First-principles data

* PtSi$_2$ in Fm$\bar{3}$m, Zn incorporated on the Pt sublattice (Zn$_\text{Pt}$), 1 in 16: HSE06 substitution energy 4.26 eV
* Sr$_2$CuSi in R3m, Ca incorporated on the Sr sublattice (Ca$_\text{Sr}$) (site 2 of 2), 1 in 26: PBEsol substitution energy -0.07 eV
* MgMnIn4Se8 in R3m, S substituting for Se (next to 3 In and 1 Mg), 1 in 16: r2SCAN+rVV10 (remark: not the ground state; doubtful: it includes the strain energy of another functional's geometry) substitution energy -0.32 eV
* Cd$_2$GeAs$_4$ in Pnma, Au incorporated on the Cd sublattice (Au$_\text{Cd}$), 1 in 8: r2SCAN+rVV10 (remark: doubtful: it includes the strain energy of another functional's geometry) substitution energy 0.71 eV